First-principles data

We ran r2SCAN shifted to the HSE06 gap + SOC on ordered GeTe0.25Se0.75 in R3m, no. 160 and found that its computed energy difference ΔE (absorption onset minus band gap) is 0.17 eV, its E_onset (direct absorption, α = 10/μm) is 1.07 eV, its α at 589 nm (direct transitions only) is 69 per μm and its maximum theoretical PV efficiency for a 0.5-micrometer-thick absorber (direct absorption only) is 3.0 %.
We ran r2SCAN+U shifted to the HSE06 gap on WSi2O6 in C2/c, no. 15 and found that its computed energy difference ΔE (absorption onset minus band gap) is 0.14 eV, its E_onset (direct absorption, α = 10/μm) is 4.87 eV, its α at 589 nm (direct transitions only) is 3.0 per μm and its maximum theoretical PV efficiency for a 0.5-micrometer-thick absorber (direct absorption only) is 15.9 %.
When Li3Sc3USe8 in R-3m is calculated with r2SCAN shifted to the HSE06 gap, the computed energy difference ΔE (absorption onset minus band gap) is 0.01 eV, the E_onset (direct absorption, α = 10/μm) is 2.02 eV and the maximum theoretical PV efficiency for a 0.5-micrometer-thick absorber (direct absorption only) is 25.5 %.
We ran r2SCAN+rVV10 shifted to the HSE06 gap on CsRb3Au2P2 in Pm and found that its computed energy difference ΔE (absorption onset minus band gap) is 0.34 eV, its E_onset (direct absorption, α = 10/μm) is 2.33 eV, its α at 589 nm (direct transitions only) is 2.5 per μm and its maximum theoretical PV efficiency for a 0.5-micrometer-thick absorber (direct absorption only) is 23.5 %.
When UTe2Br2 in C2/m, no. 12 is calculated with r2SCAN+rVV10 shifted to the HSE06 gap, the computed energy difference ΔE (absorption onset minus band gap) is 0.16 eV, the E_onset (direct absorption, α = 10/μm) is 1.32 eV, the α at 589 nm (direct transitions only) is 17 per μm and the maximum theoretical PV efficiency for a 0.5-micrometer-thick absorber (direct absorption only) is 25.2 %.
When Sr4PSe2Cl in I4/mmm, no. 139 is calculated with r2SCAN+rVV10 shifted to the HSE06 gap, the computed energy difference ΔE (absorption onset minus band gap) is 0.08 eV, the E_onset (direct absorption, α = 10/μm) is 2.95 eV, the α at 589 nm (direct transitions only) is 1.3 per μm and the maximum theoretical PV efficiency for a 0.5-micrometer-thick absorber (direct absorption only) is 19.8 %.
When SrBiO3 in R-3 is calculated with r2SCAN shifted to the HSE06 gap, the computed energy difference ΔE (absorption onset minus band gap) is 0.77 eV, the E_onset (direct absorption, α = 10/μm) is 2.10 eV, the α at 589 nm (direct transitions only) is 13 per μm and the maximum theoretical PV efficiency for a 0.5-micrometer-thick absorber (direct absorption only) is 11.7 %.
When K3YSc2Se6 in C2/m, no. 12 is calculated with r2SCAN+rVV10 shifted to the HSE06 gap, the computed energy difference ΔE (absorption onset minus band gap) is 0.74 eV, the E_onset (direct absorption, α = 10/μm) is 3.30 eV, the α at 589 nm (direct transitions only) is 0.00 per μm and the maximum theoretical PV efficiency for a 0.5-micrometer-thick absorber (direct absorption only) is 2.2 %.
When RaFe2S3 in Amm2 is calculated with r2SCAN shifted to the HSE06 gap, the computed energy difference ΔE (absorption onset minus band gap) is 0.00 eV, the E_onset (direct absorption, α = 10/μm) is 2.17 eV, the α at 589 nm (direct transitions only) is 0.00 per μm and the maximum theoretical PV efficiency for a 0.5-micrometer-thick absorber (direct absorption only) is 19.4 %.
When Na3CaEu2BiSb2 in Amm2, no. 38 is calculated with r2SCAN+rVV10 shifted to the HSE06 gap, the computed energy difference ΔE (absorption onset minus band gap) is 0.00 eV, the α at 589 nm (direct transitions only) is 12 per μm and the maximum theoretical PV efficiency for a 0.5-micrometer-thick absorber (direct absorption only) is 33.2 %.
We ran r2SCAN shifted to the HSE06 gap + SOC on PaOTeI in R3m and found that its computed energy difference ΔE (absorption onset minus band gap) is 0.03 eV, its E_onset (direct absorption, α = 10/μm) is 1.03 eV, its α at 589 nm (direct transitions only) is 25 per μm and its maximum theoretical PV efficiency for a 0.5-micrometer-thick absorber (direct absorption only) is 17.9 %.
We ran r2SCAN+rVV10 shifted to the HSE06 gap on BaLa2Se4 in I-42d, no. 122 and found that its computed energy difference ΔE (absorption onset minus band gap) is 0.22 eV, its E_onset (direct absorption, α = 10/μm) is 3.09 eV, its α at 589 nm (direct transitions only) is 0.00 per μm and its maximum theoretical PV efficiency for a 0.5-micrometer-thick absorber (direct absorption only) is 7.3 %.
We ran r2SCAN+rVV10 shifted to the HSE06 gap on Ag2PtBr8 in C2/m, no. 12 and found that its computed energy difference ΔE (absorption onset minus band gap) is 0.14 eV, its E_onset (direct absorption, α = 10/μm) is 2.05 eV and its maximum theoretical PV efficiency for a 0.5-micrometer-thick absorber (direct absorption only) is 20.5 %.
We ran r2SCAN+U shifted to the HSE06 gap on MnMoF6 in P-1 and found that its computed energy difference ΔE (absorption onset minus band gap) is 0.08 eV, its E_onset (direct absorption, α = 10/μm) is 4.00 eV, its α at 589 nm (direct transitions only) is 0.00 per μm and its maximum theoretical PV efficiency for a 0.5-micrometer-thick absorber (direct absorption only) is 11.8 %.
When IrF5 in C2/c, no. 15 is calculated with r2SCAN+rVV10 shifted to the HSE06 gap, the computed energy difference ΔE (absorption onset minus band gap) is 0.00 eV, the E_onset (direct absorption, α = 10/μm) is 2.90 eV, the α at 589 nm (direct transitions only) is 1.9 per μm and the maximum theoretical PV efficiency for a 0.5-micrometer-thick absorber (direct absorption only) is 23.7 %.
We ran r2SCAN shifted to the HSE06 gap on MgCdGe2P4 in I-4, no. 82 and found that its computed energy difference ΔE (absorption onset minus band gap) is 0.14 eV, its E_onset (direct absorption, α = 10/μm) is 2.75 eV, its α at 589 nm (direct transitions only) is 0.00 per μm and its maximum theoretical PV efficiency for a 0.5-micrometer-thick absorber (direct absorption only) is 16.0 %.
We ran r2SCAN+rVV10 shifted to the HSE06 gap on Na3TiCl7 in Cm and found that its computed energy difference ΔE (absorption onset minus band gap) is 0.07 eV, its E_onset (direct absorption, α = 10/μm) is 2.87 eV, its α at 589 nm (direct transitions only) is 0.00 per μm and its maximum theoretical PV efficiency for a 0.5-micrometer-thick absorber (direct absorption only) is 8.0 %.
When K3PdH3 in P42/mnm, no. 136 is calculated with r2SCAN shifted to the HSE06 gap, the computed energy difference ΔE (absorption onset minus band gap) is 0.09 eV, the E_onset (direct absorption, α = 10/μm) is 2.74 eV, the α at 589 nm (direct transitions only) is 0.00 per μm and the maximum theoretical PV efficiency for a 0.5-micrometer-thick absorber (direct absorption only) is 10.7 %.
When K4FeO4 in P-1, no. 2 is calculated with r2SCAN+U shifted to the HSE06 gap, the computed energy difference ΔE (absorption onset minus band gap) is 0.03 eV, the E_onset (direct absorption, α = 10/μm) is 2.76 eV, the α at 589 nm (direct transitions only) is 0.00 per μm and the maximum theoretical PV efficiency for a 0.5-micrometer-thick absorber (direct absorption only) is 7.7 %.
When Zr2Ir2BiAs in Pm, no. 6 is calculated with r2SCAN shifted to the HSE06 gap + SOC, the computed energy difference ΔE (absorption onset minus band gap) is 0.00 eV, the E_onset (direct absorption, α = 10/μm) is 2.05 eV, the α at 589 nm (direct transitions only) is 11 per μm and the maximum theoretical PV efficiency for a 0.5-micrometer-thick absorber (direct absorption only) is 21.0 %.
When CuPdBr6 in C2/m, no. 12 is calculated with r2SCAN+rVV10 shifted to the HSE06 gap, the computed energy difference ΔE (absorption onset minus band gap) is 0.16 eV, the E_onset (direct absorption, α = 10/μm) is 1.69 eV, the α at 589 nm (direct transitions only) is 32 per μm and the maximum theoretical PV efficiency for a 0.5-micrometer-thick absorber (direct absorption only) is 27.8 %.
When C14H10Li2O6 in P21/c is calculated with r2SCAN+rVV10 shifted to the HSE06 gap, the computed energy difference ΔE (absorption onset minus band gap) is 0.11 eV, the E_onset (direct absorption, α = 10/μm) is 1.96 eV, the α at 589 nm (direct transitions only) is 11 per μm and the maximum theoretical PV efficiency for a 0.5-micrometer-thick absorber (direct absorption only) is 22.5 %.
We ran r2SCAN+rVV10 shifted to the HSE06 gap on Tl4Sc3USe8 in R-3m, no. 166 and found that its computed energy difference ΔE (absorption onset minus band gap) is 0.15 eV, its E_onset (direct absorption, α = 10/μm) is 1.42 eV, its α at 589 nm (direct transitions only) is 2.6 per μm and its maximum theoretical PV efficiency for a 0.5-micrometer-thick absorber (direct absorption only) is 22.1 %.
When Li3Rh2PuS6 in C2/m is calculated with r2SCAN shifted to the HSE06 gap, the computed energy difference ΔE (absorption onset minus band gap) is 0.12 eV, the E_onset (direct absorption, α = 10/μm) is 1.86 eV, the α at 589 nm (direct transitions only) is 13 per μm and the maximum theoretical PV efficiency for a 0.5-micrometer-thick absorber (direct absorption only) is 25.0 %.
When Ba2GeSe4 in P21/m, no. 11 is calculated with r2SCAN+rVV10 shifted to the HSE06 gap, the computed energy difference ΔE (absorption onset minus band gap) is 0.05 eV, the E_onset (direct absorption, α = 10/μm) is 3.26 eV, the α at 589 nm (direct transitions only) is 0.00 per μm and the maximum theoretical PV efficiency for a 0.5-micrometer-thick absorber (direct absorption only) is 13.7 %.
When Tl3Tm2BiSe6 in C2/m, no. 12 is calculated with r2SCAN+rVV10 shifted to the HSE06 gap (remark: 4f levels left out), the computed energy difference ΔE (absorption onset minus band gap) is 1.03 eV, the E_onset (direct absorption, α = 10/μm) is 2.53 eV, the α at 589 nm (direct transitions only) is 0.95 per μm and the maximum theoretical PV efficiency for a 0.5-micrometer-thick absorber (direct absorption only) is 9.0 %.
When BiCuS2 in R-3m, no. 166 is calculated with r2SCAN+rVV10 shifted to the HSE06 gap, the computed energy difference ΔE (absorption onset minus band gap) is 0.84 eV, the E_onset (direct absorption, α = 10/μm) is 3.00 eV, the α at 589 nm (direct transitions only) is 0.00 per μm and the maximum theoretical PV efficiency for a 0.5-micrometer-thick absorber (direct absorption only) is 7.7 %.
We ran r2SCAN shifted to the HSE06 gap on Na2AgP2O7 in C2/c, no. 15 and found that its computed energy difference ΔE (absorption onset minus band gap) is 0.01 eV, its E_onset (direct absorption, α = 10/μm) is 2.36 eV, its α at 589 nm (direct transitions only) is 0.00 per μm and its maximum theoretical PV efficiency for a 0.5-micrometer-thick absorber (direct absorption only) is 6.1 %.
We ran r2SCAN shifted to the HSE06 gap on Ca3ZnON2 in P4/mmm, no. 123 and found that its computed energy difference ΔE (absorption onset minus band gap) is 1.33 eV, its E_onset (direct absorption, α = 10/μm) is 3.15 eV, its α at 589 nm (direct transitions only) is 0.00 per μm and its maximum theoretical PV efficiency for a 0.5-micrometer-thick absorber (direct absorption only) is 3.8 %.
When Cd2SbBr in I-42d, no. 122 is calculated with r2SCAN+rVV10 shifted to the HSE06 gap, the computed energy difference ΔE (absorption onset minus band gap) is 0.13 eV, the E_onset (direct absorption, α = 10/μm) is 2.42 eV, the α at 589 nm (direct transitions only) is 6.9 per μm and the maximum theoretical PV efficiency for a 0.5-micrometer-thick absorber (direct absorption only) is 29.1 %.
We ran r2SCAN+rVV10 shifted to the HSE06 gap on RbKSn2Bi2 in P3m1 and found that its computed energy difference ΔE (absorption onset minus band gap) is 0.11 eV, its E_onset (direct absorption, α = 10/μm) is 1.38 eV, its α at 589 nm (direct transitions only) is 39 per μm and its maximum theoretical PV efficiency for a 0.5-micrometer-thick absorber (direct absorption only) is 0.6 %.
When Ba2SmCu3O6 in P4/mmm, no. 123 is calculated with r2SCAN shifted to the HSE06 gap (remark: 4f levels left out), the computed energy difference ΔE (absorption onset minus band gap) is 0.60 eV, the E_onset (direct absorption, α = 10/μm) is 3.65 eV, the α at 589 nm (direct transitions only) is 0.00 per μm and the maximum theoretical PV efficiency for a 0.5-micrometer-thick absorber (direct absorption only) is 4.1 %.